DFT results

Mn4Se5 [C2/m] by DFT (r2SCAN) → net magnetic moment 18.0 μB/formula unit
ZrSeS [P2/m] by r2SCAN+rVV10 → net magnetic moment 0.00 μB/formula unit
Ag2Cd2GaAsTe6 [Cm] by DFT (r2SCAN) → net magnetic moment 0.00 μB/formula unit
HfPtGe [Pnma] by DFT (PBEsol) → net magnetic moment 0.00 μB/formula unit